DFT results

Compound & Space group & Theory & Remark & Electron-phonon resistivity at 300 K [μΩ·cm] & measured \\
\hline
ScZr4 & I4/m, tetragonal & r2SCAN & doubtful & 82.0 & - \\
rock-salt hafnium mononitride & Fm-3m, cubic & PBEsol+SOC & - & 11.0 & resistivity 33 μΩ cm (fcc) \\